DFT results

With DFT-r2SCAN, we obtain for YPd2Pb2 in I4/mmm, tetragonal a formation energy of -0.39 eV per atom. Calculations on Mg3BN3 in P63/mmc, hexagonal with DFT-r2SCAN yield a formation energy of -1.04 eV per atom. Calculations on Mg2ZrCu9 in R-3m, rhombohedral with DFT-r2SCAN yield a formation energy of -0.10 eV per atom. With DFT-r2SCAN, we obtain for BSi2Sb in I-42d, tetragonal a formation energy of 0.13 eV per atom.